Simulation summary

AcAgCr2O8 (P-3m1) / r2SCAN shifted to the HSE06 gap / refractive index at 589 nm (across c): 2.29 / refractive index at 589 nm (along c): 2.20
Cs2Zn3SnAs4 (C222) / r2SCAN+rVV10 / mean Bader basin volume (Cs): 35.8 Å³ / mean Bader basin volume (Zn): 15.2 Å³ / mean Bader basin volume (Sn): 21.4 Å³ / mean Bader basin volume (As): 32.0 Å³
Nb5Pd4Pt (P4/mmm) / r2SCAN meta-GGA / bulk modulus: 213 GPa
BaTiO3–SrSnO3 heterointerface grown on PrScO3(001) / a dielectric-dependent hybrid+SOC (remark: this method failed a lab check: barrier for electrons) / electron barrier from the first layer into the second: 0.203 eV
Na2TiO3 (C2/c), at 600 K / r2SCAN meta-GGA / median speed (heat carriers along the best direction): 3.1 km/s / median lifetime (heat carriers along the best direction): 2.7 ps
LuY7O12 (I212121) / r2SCAN meta-GGA / percent change of axes for 1 percent of volume (a): 0.34 / percent change of axes for 1 percent of volume (b): 0.33 / percent change of axes for 1 percent of volume (c): 0.33
BaNiPtAl5 (Imm2) / r2SCAN meta-GGA / volume: 19.2 Å³/atom
K2BeO2 (P21/c), N substitutional on O (next to 1 Be), 1 in 16 / HLE16 / net spin moment of the cell: 0.999 μB / largest spin moment on one atom: 0.718 μB